Computed values

NaPu5Br12 in C2/m
functional: hybrid DFT (HSE06)
computed bandgap Eg for a single spin orientation: 5.72 eV

FeCoAs in F-43m
functional: hybrid DFT (HSE06)
computed bandgap Eg for a single spin orientation: 1.90 eV

Cs2MnRhH6 in P-3m1
functional: hybrid DFT (HSE06)
computed bandgap Eg for a single spin orientation: 3.61 eV

Cs4NaCr3Br12 in Im-3m
functional: hybrid DFT (HSE06)
computed bandgap Eg for a single spin orientation: 4.86 eV

LiHg2CdF8 in P-1
functional: hybrid DFT (HSE06)
computed bandgap Eg for a single spin orientation: 4.24 eV

Eu3TaO6 in R-3
functional: hybrid DFT (HSE06)
computed bandgap Eg for a single spin orientation: 5.89 eV

Li3Zn2PtO6 in C2/m
functional: hybrid DFT (HSE06)
computed bandgap Eg for a single spin orientation: 4.13 eV

Rb2BaCr3F12 in R-3m
functional: hybrid DFT (HSE06)
computed bandgap Eg for a single spin orientation: 9.10 eV

Tl2Mn2TiS6 in C2/m
functional: hybrid DFT (HSE06)
computed bandgap Eg for a single spin orientation: 1.54 eV

Sr2MnFeO6 in Fm-3m
functional: hybrid DFT (HSE06)
computed bandgap Eg for a single spin orientation: 2.35 eV

Ag6SnF12 in R-3
functional: hybrid DFT (HSE06)
computed bandgap Eg for a single spin orientation: 3.38 eV

Mn2FeO5 in Cmcm
functional: hybrid DFT (HSE06)
computed bandgap Eg for a single spin orientation: 4.61 eV

MnScCr2Se6 in R3
functional: hybrid DFT (HSE06)
computed bandgap Eg for a single spin orientation: 2.17 eV

rhombohedral CuTi2S4
functional: hybrid DFT (HSE06)
computed bandgap Eg for a single spin orientation: 0.79 eV

Rb4PaNp3S8 in R-3m
functional: hybrid DFT (HSE06)
computed bandgap Eg for a single spin orientation: 3.78 eV

Mn6O11F in Amm2
functional: hybrid DFT (HSE06)
computed bandgap Eg for a single spin orientation: 1.95 eV

NiTi2Te4 in C2/m
functional: hybrid DFT (HSE06)
computed bandgap Eg for a single spin orientation: 0.41 eV

Am5V2O12 in C2/m
functional: hybrid DFT (HSE06)
computed bandgap Eg for a single spin orientation: 2.80 eV

MnRhTiS4 in Cm
functional: hybrid DFT (HSE06)
computed bandgap Eg for a single spin orientation: 1.42 eV

CuMn5Te8 in F-43m
functional: hybrid DFT (HSE06)
computed bandgap Eg for a single spin orientation: 1.55 eV

BaCuMnSe3 in P21/m
functional: hybrid DFT (HSE06)
computed bandgap Eg for a single spin orientation: 1.86 eV

CuMn4PaS8 in R3m
functional: hybrid DFT (HSE06)
computed bandgap Eg for a single spin orientation: 2.26 eV

TlPb2OsO6 in P21/c
functional: hybrid DFT (HSE06)
computed bandgap Eg for a single spin orientation: 0.94 eV

La2NiN3 in Immm
functional: hybrid DFT (HSE06)
computed bandgap Eg for a single spin orientation: 1.20 eV